DFT results

L12 MgAg3 (Pm-3m); DFT (r2SCAN); unit cell volume: 69.84 Å³; number of atoms in the cell: 4; volume per atom: 17.46 Å³
As1 Se1 Ti1 (C2/m); BEEF-vdW; unit cell volume (Z = 4): 221.1 Å³; volume per atom: 18.43 Å³
P8 S3 Se1 (P1); r²SCAN+D3(BJ); unit cell volume: 268.5 Å³; number of formula units Z: 1; volume per atom: 22.37 Å³
Ag1 H6 Rh1 Sr1 (F-43m); MS2; unit cell volume: 376.5 Å³; number of atoms in the cell: 36
η-AuSn4 (Ccce); vdW-DF; unit cell volume: 577.2 Å³; number of formula units Z: 4
TaZnAl (Amm2); DFT (r2SCAN); unit cell volume: 358.8 Å³; number of formula units Z: 8
Al1 Cu1 O2 (P4/mmm); PBE+D3(BJ); unit cell volume: 41.97 Å³; number of formula units Z: 1
LaYGeI2 (R3m); PET-OMAD-S+D3(BJ) (machine-learned potential); unit cell volume (hexagonal axes, 15 atoms): 470.6 Å³
LaBi2O4I (P4/mmm); DFT (r2SCAN); unit cell volume (8 atoms): 157.3 Å³; volume per atom: 19.66 Å³
CoGaO3 (P63/mmc); DFT (r2SCAN); unit cell volume (10 atoms): 96.86 Å³; volume per atom: 9.686 Å³
Ta3 W5 (Pmm2); PET-OMAD-S (machine-learned potential); unit cell volume (8 atoms): 133.0 Å³
C5H6N2O5 (P-1); PET-MAD-S 1.6+D3(BJ) (machine-learned potential); unit cell volume: 328.8 Å³; number of atoms in the cell: 36
Pt6Ni5Al (C2/m); PET-OMat-S (machine-learned potential); unit cell volume: 323.4 Å³; number of formula units Z: 2; volume per atom: 13.47 Å³
Hg3 Se1 Te2 (P-4m2); Stillinger-Weber (force field); unit cell volume: 381.3 Å³; number of atoms in the cell: 12
Cu2 Se2 Sr1 (I4/mmm); DFT (r2SCAN); unit cell volume: 201.2 Å³; number of atoms in the cell: 10; volume per atom: 20.12 Å³
Gd2 O5 Re1 (P4/n); DFT (r2SCAN); unit cell volume: 420.2 Å³; number of formula units Z: 4; volume per atom: 13.13 Å³
Cd1 S1 (P4_2/mnm); MACE-MPA-0 (machine-learned potential); unit cell volume (8 atoms): 221.5 Å³
MgPtAl (P63/mmc); DFT (r2SCAN); unit cell volume: 95.50 Å³; number of atoms in the cell: 6
Cl4 Na2 Sn1 (Cmmm); PET-OMat-S (machine-learned potential); unit cell volume: 395.7 Å³; number of atoms in the cell: 14
Mo4Se3 (R-3m); DFT (LDA); unit cell volume (hexagonal axes): 349.5 Å³; number of formula units Z: 3
Ca1 Mn1 O8 Se2 (I-4m2); r²SCAN+U; unit cell volume (Z = 2): 312.2 Å³
Ba2 Bi1 Br1 Ca2 Te2 (I4/mmm); DFT-PBEsol; unit cell volume: 593.4 Å³; number of formula units Z: 2
Al1 As1 Ga2 Sb2 (I-4m2); DFT (r2SCAN); unit cell volume (12 atoms): 262.1 Å³
ordered Ba5Sb0.5P3.5 (C2); r²SCAN+rVV10; unit cell volume (36 atoms): 1202 Å³